{"compound": "CaCu5-type lanthanum pentanickel", "method": "PBEsol", "volume of the unit cell (Z = 1) [Å³]": 82.27}
{"compound": "NaIn2SbTe2", "space_group": "I-4m2, tetragonal", "method": "rev-vdW-DF2", "volume of the conventional unit cell (12 atoms) [Å³]": 460.4}
{"compound": "ZrRuN", "space_group": "P4/nmm, tetragonal", "method": "SCAN", "cell volume (6 atoms) [Å³]": 76.60}
{"compound": "CsZr8W60Bi8", "space_group": "Cmmm, orthorhombic", "method": "r2SCAN+rVV10", "unit cell volume [Å³]": 2820, "number of atoms in the cell": 154}
{"compound": "C2H4CdIN5", "space_group": "P21/c, monoclinic", "method": "r2SCAN+rVV10", "unit cell volume (52 atoms) [Å³]": 698.4, "volume per atom [Å³]": 13.43}
{"compound": "CsMgCl3", "space_group": "P63/mmc", "method": "PET-OMat-S (machine-learned potential)", "unit cell volume [Å³]": 301.5, "number of formula units Z": 2}
{"compound": "ScTaRu2", "space_group": "Fm-3m, cubic", "method": "r²SCAN", "cell volume V [Å³]": 253.4, "number of formula units Z": 4, "volume per atom [Å³]": 15.84}
{"compound": "hexagonal-diamond germanium", "space_group": "P63/mmc, hexagonal", "method": "r²SCAN", "volume of the unit cell (4 atoms) [Å³]": 91.58, "volume per atom [Å³]": 22.90}
{"compound": "La2GeBr2", "space_group": "R-3m", "method": "r2SCAN+rVV10", "unit cell volume (hexagonal axes) [Å³]": 501.3, "number of formula units Z": 3}
{"compound": "ZrTa3C4", "space_group": "Pm-3m, cubic", "method": "PBEsol", "cell volume [Å³]": 90.38, "number of atoms in the cell": 8}
{"compound": "SnZn5Se3TeS2", "space_group": "Cm, monoclinic", "method": "PBEsol", "volume of the conventional unit cell [Å³]": 487.1, "number of formula units Z": 2}
{"compound": "ZnHg4STe4", "space_group": "Imm2", "method": "r²SCAN", "unit-cell volume [Å³]": 638.4, "number of formula units Z": 2, "volume per atom [Å³]": 31.92}